Calculated properties

orthorhombic TlP₂N₃F₂ (Fdd2), temperature: 300; Boltzmann equation in PET-OMAD, on a structure that the potential relaxed and DFT didn't; MLIP-BTE fraction of phonon thermal conductivity arising from intermode tunneling at 300 K 18 %; relative contribution of four-phonon processes to the scattering of heat-carrying modes at 300 K, from the Boltzmann transport equation with a machine-learned potential 13 %; phonon mean free path at 50% cumulative lattice thermal conductivity at 300 K (BTE, machine-learning potential) 3.7 nm
tetragonal CuSi₂BP₄ (I4̄), temperature: 300; Boltzmann equation in PET-MAD, on a structure that the potential relaxed and DFT didn't; MLIP-BTE fraction of phonon thermal conductivity arising from intermode tunneling at 300 K 0.0 %; relative contribution of four-phonon processes to the scattering of heat-carrying modes at 300 K, from the Boltzmann transport equation with a machine-learned potential 5 %; phonon mean free path at 50% cumulative lattice thermal conductivity at 300 K (BTE, machine-learning potential) 219.3 nm
La4O5S (P-3m1), temperature: 300; Boltzmann equation in PET-MAD, on a structure that the potential relaxed and DFT didn't; MLIP-BTE fraction of phonon thermal conductivity arising from intermode tunneling at 300 K 10 %; relative contribution of four-phonon processes to the scattering of heat-carrying modes at 300 K, from the Boltzmann transport equation with a machine-learned potential 15 %; phonon mean free path at 50% cumulative lattice thermal conductivity at 300 K (BTE, machine-learning potential) 7.3 nm
orthorhombic Rb₂Pd₃Te₄ (Fddd), temperature: 300; Boltzmann equation in PET-MAD, on a structure that the potential relaxed and DFT didn't; MLIP-BTE fraction of phonon thermal conductivity arising from intermode tunneling at 300 K 20 %; relative contribution of four-phonon processes to the scattering of heat-carrying modes at 300 K, from the Boltzmann transport equation with a machine-learned potential 15 %; phonon mean free path at 50% cumulative lattice thermal conductivity at 300 K (BTE, machine-learning potential) 8.4 nm
trigonal PbAs₂O₆ (P3̄1m), temperature: 300; Boltzmann equation in PET-MAD, on a structure that the potential relaxed and DFT didn't; MLIP-BTE fraction of phonon thermal conductivity arising from intermode tunneling at 300 K 4 %; relative contribution of four-phonon processes to the scattering of heat-carrying modes at 300 K, from the Boltzmann transport equation with a machine-learned potential 5 %; phonon mean free path at 50% cumulative lattice thermal conductivity at 300 K (BTE, machine-learning potential) 14.5 nm
tetragonal BaAu₂O₄ (I4₁/a), temperature: 300; Boltzmann equation in PET-MAD, on a structure that the potential relaxed and DFT didn't; MLIP-BTE fraction of phonon thermal conductivity arising from intermode tunneling at 300 K 3 %; relative contribution of four-phonon processes to the scattering of heat-carrying modes at 300 K, from the Boltzmann transport equation with a machine-learned potential 7 %; phonon mean free path at 50% cumulative lattice thermal conductivity at 300 K (BTE, machine-learning potential) 60.4 nm
rhombohedral In₆WO₁₂ (R3̄), temperature: 300; Boltzmann equation in PET-MAD, on a structure that the potential relaxed and DFT didn't; MLIP-BTE fraction of phonon thermal conductivity arising from intermode tunneling at 300 K 23 %; relative contribution of four-phonon processes to the scattering of heat-carrying modes at 300 K, from the Boltzmann transport equation with a machine-learned potential 6 %; phonon mean free path at 50% cumulative lattice thermal conductivity at 300 K (BTE, machine-learning potential) 16.9 nm
CsBaBi (P63/mmc), temperature: 300; Boltzmann equation in PET-MAD, on a structure that the potential relaxed and DFT didn't; MLIP-BTE fraction of phonon thermal conductivity arising from intermode tunneling at 300 K 6 %; relative contribution of four-phonon processes to the scattering of heat-carrying modes at 300 K, from the Boltzmann transport equation with a machine-learned potential 14 %; phonon mean free path at 50% cumulative lattice thermal conductivity at 300 K (BTE, machine-learning potential) 12.3 nm